Computed values

HSE06 + spin-orbit coupling gives free carriers (electrons) in Hg3BeS4 (space group I-42m) a Seebeck coefficient at 900 K and a carrier concentration of 1e+18 cm⁻³ of -395 uV/K, a Seebeck coefficient at 900 K and a carrier concentration of 1e+19 cm⁻³ of -208 uV/K and a Seebeck coefficient at 900 K and a carrier concentration of 1e+20 cm⁻³ of -74 uV/K.
r²SCAN gives AgAsSe (space group Pnma) a formation energy from the elements of -0.09 eV per atom.
r²SCAN+U predicts that NbVO4 (space group P2/c) has a modulus of the vanadium nuclear quadrupole coupling e²Qq/h of 9.95 MHz and a highest V NQR frequency of 2.13 MHz.
r²SCAN predicts that 4H-tin diselenide (space group P63mc) has a NLO coefficient d_powder of 48.8 pm/V, a maximum SHG coefficient d for parallel pump and harmonic polarizations of 57.9 pm/V and a Miller's rule coefficient Δ of 0.090 pm/V.
r²SCAN predicts that BaMo2O5(SeO3)2 (space group Cmc21) has a NLO coefficient d_powder of 4.56 pm/V, a maximum SHG coefficient d for parallel pump and harmonic polarizations of 10.7 pm/V and a Miller's rule coefficient Δ of 0.225 pm/V.
r²SCAN+D3(BJ) gives C6Cl4O2 (space group P21/c) (+1.5% biaxial strain in the (001) plane) a calculated E_g (direct) of 1.629 eV.
r²SCAN predicts that NbPd6Ag (space group P4/mmm) has a free-carrier plasma energy without interband screening of 4.38 eV, a smallest eigenvalue of the unscreened plasma frequency tensor of 3.11 eV, a lowest bulk plasmon energy of 8.49 eV, a negative of the ratio of the real to the imaginary part of the permittivity at 633 nm of 0.07, an absorptance averaged over the solar spectrum in the opaque limit of 38 % and a visible light transmittance of a 10 nm film of 11 %.
r²SCAN+rVV10 predicts that SrPdSb (space group P63/mmc) has a distance between the nearest palladium and antimony atoms of 2.61 angstrom and a distance between the nearest strontium and palladium atoms of 3.47 angstrom.
HSE gives ordered AgAlTe0.5Se1.5 (space group Pm) a calculated energy gap of 0.78 eV.
r²SCAN gives SrMgAg (space group Pnma) a strontium electric field gradient (V_zz) of 2.83 ×10²¹ V/m², an asymmetry parameter η of the Sr EFG tensor of 0.51, a modulus of the strontium nuclear quadrupole coupling e²Qq/h of 20.8 MHz, a highest Sr NQR frequency of 3.40 MHz, a magnesium electric field gradient (V_zz) of -0.35 ×10²¹ V/m² and an asymmetry parameter η of the Mg EFG tensor of 0.54.
r²SCAN gives YNi2RhGa4 (space group R-3m) a mean Bader effective charge Q_B of Y of 1.67 e, a mean Bader effective charge Q_B of Ni of -0.43 e, a mean Bader effective charge Q_B of Rh of -0.79 e and a mean Bader effective charge Q_B of Ga of 0.00 e.
r²SCAN+U gives barium monoferrite (space group Cmc21) a B_0 of 73 GPa.
r²SCAN+U+rVV10 gives Cs4MnSb2Br12 (space group R-3m) an average volume per atom of 35.2 Å³/atom.
HSE predicts that aluminum nitride (space group Fm-3m) has a calculated energy gap of 6.14 eV. When AlN (wurtzite, P63mc) is measured, the band gap is 6.2 eV (298 K).
HSE predicts that CaLa2VO6 (space group P21/c) has a max. abs. magnetic moment per V atom (within atomic spheres) of 0.79 Bohr magnetons.
r²SCAN predicts that Ta4V13Cr3B16 (space group Pmmm) (remark: the magnetic order is undecided) has a total magnetic moment per atom of 0.02 μB/atom.
r²SCAN with HSE06 band edges gives the Ta_Y defect in strontium yttrium tantalate (space group P21/c) (remark: further charges may be stable) an emission bandwidth at 300 K for hole capture by a center of charge +1 of 0.68 eV.
r²SCAN+U predicts that LiBaMnO3 (space group Cmcm) has an average Bader volume of Li of 3.0 Å³, an average Bader volume of Ba of 22.7 Å³, an average Bader volume of Mn of 8.4 Å³ and an average Bader volume of O of 14.1 Å³.
r²SCAN + spin-orbit coupling predicts that p-type conduction in LiYS2 (space group R-3m) has a Seebeck coefficient at 600 K and a carrier concentration of 1e+18 cm⁻³ of 650 uV/K, a Seebeck coefficient at 600 K and a carrier concentration of 1e+19 cm⁻³ of 452 uV/K, a Seebeck coefficient at 600 K and a carrier concentration of 1e+20 cm⁻³ of 256 uV/K and a Seebeck coefficient at 600 K and a carrier concentration of 1e+21 cm⁻³ of 106 uV/K.
r²SCAN gives Ag5Au12Al2 (space group Immm) a CIELAB lightness of 91, a CIE 1976 a* coordinate of -1, a CIE b* of 22 and a colour coordinate C* (CIELAB) of 22.
r²SCAN predicts that the (100) surface of Y3Zn4Si4 (space group Immm) (Y3Zn4Si4-terminated, with Y3Zn4Si4 beneath) has a half the trace of the surface stress tensor (tensile positive) of 1.0 N/m.
HSE gives the (001) surface of cooperite (platinum(II) sulfide) (terminated by half a layer of Pt, with S beneath, from the bulk band edges) a CBM depth below vacuum of 4.82 eV.
r²SCAN + spin-orbit coupling gives ZrCo8Zn3 (space group P3m1) a magnetocrystalline anisotropy K of 1.10 MJ/m³, a magneto-crystalline anisotropy energy E_MCA of 0.13 meV per magnetic atom, a magnetic anisotropy field H_K of 2.9 T, a magnetic hardness parameter of 1.23, a theoretical maximum energy product of 182 kJ/m³ and a spin magnetization μ₀M of 0.96 T.
r²SCAN predicts that CsKScBiS4 (space group P2/m) has an average volume per atom of 26.8 Å³/atom.
r²SCAN+rVV10 gives C10H22Br2N2 (space group C2/c) an average volume per atom of 9.1 Å³/atom.
TM gives SnBiO2Cl (space group I4mm) (remark: doubtful: it includes the strain energy of another functional's geometry) a formation energy from the elements of -1.44 eV per atom.
PET-OMat-S (machine-learned potential) predicts that GaCu2Ag (space group P4/mmm) has a C44 of 64.88 GPa, a ν_VRH of 0.384, a longitudinal acoustic velocity (polycrystalline average) of 4.031 km s⁻¹, a transverse sound velocity v_t of the polycrystalline aggregate of 1.749 km s⁻¹ and a θ_D^el of 242.7 K.
r²SCAN shifted to the HSE06 gap predicts that lithium hexafluoroaurate (space group R-3) has an optical absorption edge at 1 μm⁻¹ (direct transitions only) of 4.37 eV, a calculated E_onset − E_g of 0.09 eV, an optical absorption edge at 10 μm⁻¹ (direct transitions only) of 4.57 eV, a direct-transition absorption coefficient α(589 nm) of 0.00 per μm and an ideal solar conversion efficiency of a 0.5 micron thick PV cell without phonon-assisted absorption of 0.0 %.
r²SCAN predicts that Y3RhPt2Ga2Sn (space group Amm2) has a real relative permittivity (n² − k²) at 633 nm of 8.9 and an absorptive part ε_2 of the complex permittivity for 633 nm light of 16.
r²SCAN gives Rh5IrZn4 (space group P4/mmm) a formation energy from the elements of -0.30 eV per atom.
r²SCAN predicts that Cu2CdSnSe2S2 (space group Fmm2) (at 300 K) has a lattice component of thermal conductivity (κ_l) of 5.0 W/mK, an isotopically pure lattice thermal conductivity of 5.1 W/mK, a κ_ph with boundary scattering for 100 nm grains of 2.0 W/mK, a lattice thermal diffusivity α_L of 3.0 mm²/s, a constant-volume heat capacity of 1.71 MJ/(m³ K) and an anharmonic phonon linewidth as a percentage of phonon frequency (weighted by heat capacity) of 3.4.
PBE0 predicts that CsReO4 (space group P21/c) has a calculated E_g (direct) of 7.11 eV, a ρ of 4.46 g/cm3 and a signed distance to the hull of all other phases (positive above) of 5 meV per atom. Experiment gives CsReO4 (orthorhombic H0_4, Pnma) a density of 4.99 g/cm³.